Q: What does HSE06 give for CsLiPuBr5 in C2/c?
A: The computed minimum direct energy gap is 3.34 eV.

Task: estimate the r2SCAN+rVV10 with HSE06 band edges result for the Vac_Zn defect in Cd2ZnTe3 in Cc, monoclinic.
Answer: (0/2−) CTL above the VBM 0.35 eV and (0/2−) CTL below the CBM 1.41 eV

Task: estimate the HISS result for ordered Zr0.5Ti0.5S3 in P-1, triclinic.
Answer: computed Eg 1.9 eV

Task: estimate the r2SCAN + spin-orbit coupling result for CoNiPd in C2/m, monoclinic.
Answer: magnetization due to electron spin 0.97 T

Q: What does r2SCAN give for NaSr6Ni3O12 in R32, rhombohedral?
A: The volume per atom is 13 Å^3/atom.

Task: estimate the r2SCAN result for La2AgPdO6 in P-1.
Answer: energy above hull (E_hull) 14 meV/atom, E_coh per atom 5.27 eV/atom and crystal density 7.24 g/cm^3

Task: estimate the WC result for HfGaZn in Imma, orthorhombic.
Answer: DOS near EF (about ±0.2 eV) 0.568 states/eV per atom

Task: estimate the r2SCAN with HSE06 band edges result for the Cr_Cu defect in Cu2HgGeSe2S2 in C2, monoclinic (in the growth that favours it most) (remark: further charges may be stable).
Answer: defect formation enthalpy with the Fermi energy at midgap 1.25 eV

Task: estimate the r2SCAN result for Ti6VTe2 in P-62m, hexagonal.
Answer: density of states at the Fermi energy including spin-orbit interaction 0.60 per eV per atom

Task: estimate the r2SCAN result for TlAsF6 in R-3.
Answer: 6s-projected electron count per Tl site in the occupied bands 2.0, centroid of the occupied Tl 6s PDOS (E_VBM = 0) -0.72 eV, 6p-projected electron count per Tl site in the occupied bands 0.3, centroid of the occupied Tl 6p PDOS (E_VBM = 0) -3.27 eV, 4s-projected electron count per As site in the occupied bands 0.6 and centroid of the occupied As 4s PDOS (E_VBM = 0) -9.46 eV

Q: What does MS-B86bl give for CaPbZr2O6 in Imm2, orthorhombic?
A: The electron band mass is 0.55 m_0.

Q: What does r2SCAN give for Na2SrSe2 in P-3m1?
A: The ΔHf is -1.7 eV/atom.